Task: estimate the r2SCAN meta-GGA result for PdBr2 (palladium bromide) (space group #58).
Answer: unit-cell volume (6 atoms) 172.7 Å³

Q: What does r2SCAN+U give for TiSn2O4 (titanium tin oxide) (space group #135)?
A: The unit-cell volume is 432.6 Å³ and the number of atoms in the cell is 28.

Task: estimate the r2SCAN+U result for Rb2ZnCo3F12 (rubidium zinc cobalt fluoride) (space group #2).
Answer: unit-cell volume (Z = 1) 271.3 Å³

Q: What does r2SCAN meta-GGA give for GdNi3 (space group R-3m)?
A: The unit-cell volume (hexagonal axes, 36 atoms) is 513.4 Å³.